When Y3Zn4Si2 (C2/m) is calculated with r2SCAN, the Y 4d contribution to N(E_F) in states per eV per Y atom is 0.81, the Zn 3d contribution to N(E_F) in states per eV per Zn atom is 0.012 and the Si 3p contribution to N(E_F) in states per eV per Si atom is 0.13. We ran HSE06 on CsYSeS (#186) and found that its calculated smallest direct gap is 3.54 eV, its calculated band-gap energy (incl. SOC) is 2.69 eV and its calculated minimum direct band gap with spin-orbit coupling is 3.47 eV.